{"compound": "IrCo3Ni4Ge4", "space_group": "No. 156", "method": "PBEsol+DMFT", "largest lasting moment of a d shell in the paramagnet [μB]": 0.360, "largest instantaneous moment of a d shell [μB]": 1.438, "mass enhancement of the quasiparticles": 1.539}
{"compound": "KCa2Cd2Sb3", "space_group": "No. 62", "method": "r2SCAN+rVV10", "volume [Å³ per atom]": 29.1}
{"compound": "Ca2TiVO6", "space_group": "C2/m", "method": "r2SCAN+U", "elastic constant (C44) [GPa]": 71.7, "elastic constant (C55) [GPa]": 132, "elastic constant (C66) [GPa]": 72.6, "elastic constant (C15) [GPa]": 2.1, "elastic constant (C25) [GPa]": -16.9, "elastic constant (C35) [GPa]": -10.5}
{"compound": "ordered In0.25Ga0.75Sb", "space_group": "No. 160", "method": "HISS", "theoretical smallest direct gap [eV]": 0.625, "expt.": "In0.25Ga0.75Sb (alloy, F-43m): band gap 0.5 eV (polycrystal, 300 K, electrical and optical)"}
{"compound": "MgFeRh4Zn2", "space_group": "No. 123", "method": "DFT (r2SCAN)", "formation energy [eV per atom]": -0.42}
{"compound": "LaYMgZn", "space_group": "No. 216", "method": "DFT (r2SCAN)", "mean Bader charge (La) [e]": 0.83, "mean Bader charge (Y) [e]": 1.21, "mean Bader charge (Mg) [e]": -0.46, "mean Bader charge (Zn) [e]": -1.58}
{"compound": "BaGdF5", "space_group": "C2/c", "method": "DFT (r2SCAN)", "vibrational free energy (50 K) [meV/atom]": 41, "vibrational free energy (100 K) [meV/atom]": 38, "vibrational free energy (200 K) [meV/atom]": 23, "vibrational free energy (298 K) [meV/atom]": -2, "vibrational free energy (600 K) [meV/atom]": -119, "vibrational free energy (1000 K) [meV/atom]": -333}
{"compound": "RhPt6Ge", "space_group": "No. 38", "method": "DFT (r2SCAN)", "remark": "the magnetic order is undecided", "largest atomic moment [μB]": 1.00, "magnetisation [T]": 0.15, "size of the spin polarisation at Fermi level [%]": 14, "lead of parallel spins over the best other order [meV per magnetic atom]": 3}
{"compound": "Ba2LaRuO6", "space_group": "No. 2", "system": "Co substituting for Ru (Co_Ru), 1/4 substitution", "method": "HISS", "remark": "not the ground state", "theoretical gap between filled and empty levels [eV]": 1.986, "net spin moment of the cell [μB]": 11, "largest spin moment on one atom [μB]": 2.105}
{"compound": "Ca2AsI (10-14) grown on MgF2 (100)", "method": "r2SCAN+rVV10 with HSE06 band edges", "valence offset (film less substrate) [eV]": 6.29, "conduction offset (film less substrate) [eV]": -1.24}
{"compound": "BaGa3Sn", "space_group": "No. 107", "system": "119Sn Mössbauer spectrum", "method": "DFT (r2SCAN)", "isomer shift against CaSnO3 or SnO2 (Sn) [mm/s]": 1.92, "quadrupole splitting (Sn) [mm/s]": 0.04, "field gradient Vzz (Sn) [×10²¹ V/m²]": -0.47, "field gradient's asymmetry (Sn)": 0.00}
{"compound": "a-Al2HfO5", "system": "Al-on-Hf antisite (Al_Hf), averaged over sites, Fermi level at the valence band maximum, referenced to fcc Al and hcp Hf", "method": "DFT (r2SCAN)", "remark": "the same calculation in HSE06 failed its lab check; a learned potential made the glass", "formation energy (charge 0) [eV]": 4.07, "formation energy (charge -1) [eV]": 4.60}
{"compound": "AgInSnS4", "space_group": "No. 74", "system": "(121) slab", "method": "DFT (r2SCAN)", "surface energy [J/m²]": 0.44}
{"compound": "Fe3Co3Ge2", "space_group": "No. 47", "method": "DFT (r2SCAN)", "bulk modulus [GPa]": 193}
{"compound": "Pb3As2", "space_group": "No. 166", "method": "r2SCAN, from the Fermi surface", "mean plasma frequency [eV]": 2.48}
{"compound": "Ni14GaAl", "space_group": "P4/mmm", "method": "DFT (r2SCAN)", "shear modulus [GPa]": 98.7, "Young's modulus [GPa]": 256, "Poisson ratio": 0.30, "density [g/cm³]": 8.83, "hydrostatic bulk modulus [GPa]": 209, "universal anisotropy index": 0.85}
{"compound": "BaB2Se6", "space_group": "No. 64", "method": "DFT (r2SCAN)", "elastic constant (C11) [GPa]": 52.1, "elastic constant (C12) [GPa]": 37.7, "elastic constant (C13) [GPa]": 7.3, "elastic constant (C22) [GPa]": 66.2, "elastic constant (C23) [GPa]": 9.1, "elastic constant (C33) [GPa]": 30.2}
{"compound": "Sn3Pb3C4Ge2", "space_group": "No. 8", "method": "DFT (PBEsol)", "volume [Å³ per atom]": 20.8}
{"compound": "SrC2", "space_group": "P42/mmc", "method": "a search for surface states (r2SCAN)", "theoretical reach of empty surface states into the gap [eV]": 0.00, "theoretical reach of filled surface states into the gap [eV]": 0.00, "theoretical part of the gap that surface states fill [eV]": 0.00}
{"compound": "double perovskite Ba2CdWO6", "method": "DFT (r2SCAN)", "mean electron effective mass [electron masses]": 1.90}
{"compound": "La3Ni7Ga2", "space_group": "No. 166", "method": "DFT (r2SCAN)", "remark": "metallic, and in good metals electrons carry most of the heat", "bulk over shear modulus": 2.68, "longitudinal sound speed [km/s]": 4.48, "transverse sound speed [km/s]": 2.23, "mean sound speed [km/s]": 2.51, "Debye temperature [K]": 296, "minimum lattice thermal conductivity [W/(m K)]": 0.79}
{"compound": "LiB6C", "space_group": "Amm2", "system": "at 300 K", "method": "DFT (r2SCAN)", "median free path (heat carriers) [nm]": 310, "median speed (heat carriers) [km/s]": 9.2, "median lifetime (heat carriers) [ps]": 26}
{"compound": "Ti3Co2Ir", "space_group": "No. 123", "method": "DFT (r2SCAN)", "states at the Fermi level per eV per atom of its element (Ti 3d)": 0.93, "states at the Fermi level per eV per atom of its element (Co 3d)": 0.22, "states at the Fermi level per eV per atom of its element (Ir 5d)": 0.20}
{"compound": "In2RuMoSe6", "space_group": "No. 2", "method": "r2SCAN+rVV10", "density [g/cm³]": 6.13, "energy above competing phases [meV/atom]": 238, "cohesive energy [eV/atom]": 3.83, "states at Fermi level [per eV per atom]": 0.27}